crystal	symmetry	theory	400–700 nm absorption cross section per volume of a sphere in water in the small-particle limit [μm²/μm³]	700–1350 nm absorption cross section per volume of a sphere in water in the small-particle limit [μm²/μm³]
Ag5Al7Ca	#44	r2SCAN	9.8	3.7